Simulation summary

formula & symmetry & functional & one-dimensional rms displacement of Os atoms at 0 K [Å] & one-dimensional rms displacement of Ga atoms at 0 K [Å] \\
\hline
Os-Ga compound OsGa3 & P42/mnm & r2SCAN & 0.026 & 0.043 \\